Computed values

compound & symmetry & case & method & softest optical mode frequency at q = 0 (negative if unstable) [cm^-1] \\
\hline
NaAcSbH & P$\bar{6}$m2 & +2% [0001] uniaxial strain & r2SCAN meta-GGA & 60.26 \\